ordered Sc0.5In0.5N in No. 156, -2.4% [0001] uniaxial strain by DFT-r2SCAN -> length of lattice vector a 3.622 Å, lattice constant c 15.56 Å, volumetric mass density 5.292 g/cm^3, mean nearest-neighbor separation 2.123 Å, distance from nitrogen to the closest atom in its first coordination shell 2.077 Å, maximum distance from N to its first-shell neighbors 2.237 Å
NbNiSi2 in No. 129 by DFT-PBEsol -> length of lattice vector a 3.548 Å, lattice constant c 8.598 Å
ScInW2O8 in P-3m1 by DFT-HSE06 -> length of lattice vector a 5.843 Å, lattice constant c 7.568 Å, volumetric mass density 4.864 g/cm^3, mean nearest-neighbor separation 1.896 Å
ScAgSSe in No. 160 by DFT-r2SCAN -> length of lattice vector a 3.858 Å, lattice constant c 20.85 Å, volumetric mass density 4.892 g/cm^3, mean nearest-neighbor separation 2.543 Å
ordered MgAs0.5P3.5 in No. 1, (001) biaxial strain, ε = +2% by DFT-HSE06 -> length of lattice vector a 5.238 Å, cell parameter along the b axis 5.305 Å, lattice constant c 7.529 Å, volumetric mass density 2.734 g/cm^3, mean nearest-neighbor separation 2.289 Å, distance from arsenic to the closest atom in its first coordination shell 2.301 Å
ordered Ga2.5Al1.5N3P in No. 8, Sn-for-P substitution (next to 3 Al and 1 Ga), 1 of 4 replaced by DFT-r2SCAN -> length of lattice vector a 12.78 Å, cell parameter along the b axis 3.284 Å, lattice constant c 11.75 Å, average of the 4 shortest interatomic distances from the doping site 2.424 Å, relative change in volume per atom 2.902 %
RuIr3 in No. 139 by DFT-r2SCAN -> length of lattice vector a 3.827 Å, lattice constant c 7.658 Å, volumetric mass density 20.07 g/cm^3, mean nearest-neighbor separation 2.706 Å
delta-erbium sesquisulfide in No. 11 by DFT-HSE06 -> length of lattice vector a 10.077 Å, cell parameter along the b axis 3.981 Å, lattice constant c 17.466 Å, beta 98.64 deg
CdHg5Se2Te4 in Cm, at 1 GPa by DFT-r2SCAN -> length of lattice vector a 14.99 Å, cell parameter along the b axis 4.531 Å, lattice constant c 12.74 Å, volumetric mass density 7.562 g/cm^3, mean nearest-neighbor separation 2.725 Å, distance from selenium to the closest atom in its first coordination shell 2.649 Å
In3PAsSb in Cm by DFT-r2SCAN -> length of lattice vector a 22.73 Å, cell parameter along the b axis 4.378 Å, lattice constant c 7.595 Å, volumetric mass density 5.329 g/cm^3, mean nearest-neighbor separation 2.627 Å, conventional-cell β 109.4 deg
Pd2Au7CuSn6 in No. 6, Ag-for-Au substitution (site 5 of 7), 14.3% Ag substitution by DFT-r2SCAN (remark: doubtful: the cells may differ in a second way, such as a distortion that only some of them made, so their differences needn't come from the stated change) -> length of lattice vector a 7.745 Å, cell parameter along the b axis 4.425 Å, lattice constant c 9.968 Å, average of the 10 shortest interatomic distances from the doping site 2.952 Å, relative change in volume per atom 2.271 %
ordered Ga0.5Al0.5As0.75Sb0.25 in No. 5, (001) biaxial strain, ε = -1% by DFT-HSE06 -> length of lattice vector a 12.83 Å, cell parameter along the b axis 5.744 Å, lattice constant c 5.836 Å, volumetric mass density 4.655 g/cm^3, mean nearest-neighbor separation 2.473 Å, distance from antimony to the closest atom in its first coordination shell 2.601 Å